Calculations on Fe$_{3}$Co$_{3}$Pt$_{2}$Ni$_{2}$ (Pm, monoclinic) with WC yield a net spin moment of 1.6 Bohr magnetons per atom.

With r²SCAN, we obtain for Ti$_{3}$VFe$_{8}$ (R3m, rhombohedral) a net spin moment of 1.0 Bohr magnetons per atom.

With r²SCAN+rVV10, we obtain for L10 manganese aluminum ([100] axis strained uniaxially by -1%) a net spin moment of 1.3 Bohr magnetons per atom.

With r²SCAN, we obtain for ThNiSn (F-43m, cubic) a net spin moment of 0.0 Bohr magnetons per atom.

Calculations on skutterudite CeRu₄Sb₁₂ with B3LYP (remark: in its own antiferromagnetic order) yield a net spin moment of 0.0 Bohr magnetons per atom.

With r²SCAN+rVV10, we obtain for Y3ZrF (Pm-3m) a net spin moment of 0.0 Bohr magnetons per atom.

With rev-vdW-DF2, we obtain for AgPtPS$_{2}$ (Cmc2$_{1}$, orthorhombic) a net spin moment of 0.0 Bohr magnetons per atom.

With r²SCAN, we obtain for Zr$_{4}$IrGa (P4/mcc, tetragonal) (remark: the magnetic order is undecided) a net spin moment of 0.0 Bohr magnetons per atom.